We ran HSE06 on HgMg2S2Te (Imm2, No. 44) and found that its computed smallest direct gap is 1.904 eV.
We ran r2SCAN on Ru3ThY2 (P-3m1, No. 164) and found that its mean atoms-in-molecules (AIM) charge on Y is 1.55 e, its mean atoms-in-molecules (AIM) charge on Th is 1.31 e and its mean atoms-in-molecules (AIM) charge on Ru is -1.47 e.
We ran r2SCAN on the (103) surface of Zr2Ge (I4/mcm) and found that its γ_surf is 2.12 J/m^2.
We ran r2SCAN on AuPdNb (Pnma, No. 62) and found that its density of states at the Fermi level with spin-orbit coupling is 0.50 per eV per atom.
We ran r²SCAN+rVV10 on RbGeAs (R3m, No. 160) and found that its electron DOS effective mass is 0.13 m0, its effective density of states in the conduction band at room temperature is 1.2e+18 per cm³, its energy distance from the lowest conduction band to the next is 1.46 eV, its hole eff. mass is 0.31 m0, its hole density-of-states effective mass is 1.1 m0 and its effective density of states in the valence band at room temperature is 2.9e+19 per cm³.
We ran PBEsol on GaAsTe2 (R-3m, No. 166) and found that its computed band gap is 0.00 eV.
We ran r²SCAN with HSE06 band edges on a substitutional Li impurity at the Ca site (Li_Ca) in Ca3SbBO3 (P6_3/mmc, No. 194) (4f position, fractional coordinates 1/3, 2/3, 0.61) (remark: further charges may be stable) and found that its zero-phonon line for electron capture in charge state 0 is 2.03 eV, its Franck–Condon shift for electron capture at charge 0 is 0.49 eV, its avg. phonon energy (e⁻ capture at q = 0) is 46 meV, its Huang–Rhys factor (lower bound) for electron capture in the 0 charge state is 10.6, its classical barrier for electron capture by multiphonon emission at a center of charge 0 is 1.23 eV and its peak photon energy emitted if electron capture by the 0 charge state is radiative is 1.55 eV.
We ran HSEsol on InAgTeSe (I2_12_12_1, No. 24) and found that its ΔE_f is -0.44 eV atom⁻¹.
We ran r2SCAN on Ir3CrLa2As4 (P-4m2, No. 115) and found that its max. atomic-sphere spin moment m_s is 3.15 Bohr magnetons.
We ran r2SCAN on CdAcSbO (P4/nmm, No. 129) and found that its CBM effective mass is 0.23 m0.
When a neutral Se antisite on the Ru site (Se_Ru) in RuSeTe (P2_13, No. 198) (24-site supercell, all Δμ = 0 relative to the elemental phases) is calculated with r²SCAN+rVV10, the defect formation energy is 3.88 eV.
We ran r2SCAN on CuIn3P2S2 (P-4m2) and found that its shear modulus is 29.8 GPa, its Young modulus is 78.4 GPa, its transverse contraction ratio is 0.31, its D_calc is 4.73 g/cm^3, its incompressibility K is 70.1 GPa and its elastic anisotropy index Aᵁ is 0.83.
We ran r²SCAN+rVV10 on ReOF4 (C2/c, No. 15) and found that its paramagnetic Curie temperature θ_p is -1.1 K. As measured, ReOF4 (phase not stated) has a Curie-Weiss temperature of -34 K (magnetic susceptibility).
When a Fm-3m ScSb(100)/P2_1/c HfO2(10-1) junction is calculated with r²SCAN+rVV10 (remark: this method failed a lab check: work of separation), the W_sep is 1.12 J/m^2.
We ran HSE06 on RhLuF6 (Fm-3m, No. 225) and found that its computed direct band gap is 4.41 eV and its bandgap calculated with spin–orbit coupling (SOC) is 4.32 eV.
We ran r2SCAN on Ni14ZnAl (Amm2) and found that its mean atoms-in-molecules (AIM) charge on Ni is -0.15 e, its mean atoms-in-molecules (AIM) charge on Zn is 0.04 e and its mean atoms-in-molecules (AIM) charge on Al is 2.02 e.
We ran r²SCAN + spin-orbit coupling on holes in KYO2 (R-3m) and found that its maximum PF/τ at room temperature is 33 ×10¹⁰ W/(m K² s), its maximum PF/τ at 600 K is 49 ×10¹⁰ W/(m K² s) and its maximum PF/τ at 900 K is 55 ×10¹⁰ W/(m K² s).
When V2YGe2 (I4/mmm, No. 139) is calculated with r2SCAN, the NN Ge–Ge separation is 2.51 angstrom, the minimum vanadium–germanium bond distance d_min is 2.54 angstrom and the minimum yttrium–germanium bond distance d_min is 3.04 angstrom.
We ran r2SCAN on In2FeHf6 (P-62m, No. 189) and found that its bulk modulus K is 113 GPa.
We ran r²SCAN+U on CuCrP2O8 (P2_1/m, No. 11) and found that its arithmetic mean of the phonon frequencies is 489 cm⁻¹, its T_D derived from the average phonon frequency is 938 K, its widest gap in the phonon density of states is 194 cm⁻¹, its energy of zero-point lattice vibrations is 90.9 meV/atom and its c_v at 298 K is 0.639 J/(g K).
We ran r2SCAN on UCsO3Cl (P2_1/m, No. 11) and found that its electronic dielectric constant is 3.30, its ε_ion is 6.25, its n is 1.82, its double refraction is 0.299, its R (below E_g) is 0.084 and its electronic part of the polarisability (α_el) is 14.4 Å³ per formula unit.
We ran HSE06 + spin-orbit coupling on n-type carriers in AlScO3 (R-3, No. 148) and found that its Seebeck coefficient at 900 K and a carrier concentration of 1e+18 cm⁻³ is -866 μV K⁻¹, its Seebeck coefficient at 900 K and a carrier concentration of 1e+19 cm⁻³ is -668 μV K⁻¹, its Seebeck coefficient at 900 K and a carrier concentration of 1e+20 cm⁻³ is -469 μV K⁻¹ and its Seebeck coefficient at 900 K and a carrier concentration of 1e+21 cm⁻³ is -272 μV K⁻¹.
We ran r²SCAN + spin-orbit coupling on SnO (Pca2_1, No. 29) and found that its intrinsic S_aa(900 K) is -539 μV K⁻¹ and its thermopower S (undoped, c direction, 900 K) is -577 μV K⁻¹.
We ran r2SCAN on Co5Fe3 (C2, No. 5) and found that its ħω_p is 7.06 eV, its Fermi velocity v_F (rms) is 6.22 ×10⁵ m/s, its ρλ is 7.93 ×10⁻¹⁶ Ω m², its minimum plasma energy ħω_p is 6.98 eV, its max. plasma freq. is 7.19 eV and its ρ_0λ along the best axis is 7.36 ×10⁻¹⁶ Ω m².
We ran r²SCAN+rVV10 with HSE06 band edges on Pa-3 SrN2O6(100) contacted by I4/mmm HfH2(101) (remark: this method failed a lab check: a barrier's change between two metals on one substrate) and found that its barrier height Φ_Bn is 1.16 eV and its barrier height Φ_Bp is 4.62 eV.
We ran revPBE on alpha-KNO3 (Pnma, No. 62) and found that its ΔE_f is -0.89 eV atom⁻¹. In experiments on it, the formation enthalpy is -494.63 kJ/mol (α, orthorhombic, G0_2, 298 K).
We ran r²SCAN+rVV10 on an I-42d ZnSnP2(101)/P6_3/mmc WSe2(0001) junction and found that its W_sep is 0.212 J/m^2, its shortest nearest-neighbour distance across the interface is 2.95 angstrom and its dipole-induced potential shift at the interface is 0.204 eV.
We ran r2SCAN on MoBiYO6 (P-31c, No. 163) and found that its energy above the hull (EAH) is 144 meV/atom, its E_coh per atom is 5.57 eV atom⁻¹, its D_calc is 6.46 g/cm^3 and its SOC-corrected formation energy is -2.277 eV atom⁻¹.
We ran GW (G₀W₀@PBE) on LaSF (P4/nmm, No. 129) and found that its computed band gap is 2.67 eV. In the lab, it shows an optical gap of 3.0 eV (tetragonal, PbFCl type, diffuse reflectance).
When KCsTe5 (Cm, No. 8) is calculated with r²SCAN+rVV10, the V/N is 39.5 A^3/atom.
We ran r²SCAN+rVV10 on Ba3CaSe4 (P4/mmm) and found that its ΔE_f is -2.32 eV atom⁻¹.
When C14H8N6S2 (P-1, No. 2) is calculated with r²SCAN+rVV10, the CBM effective mass is 5.60 m0.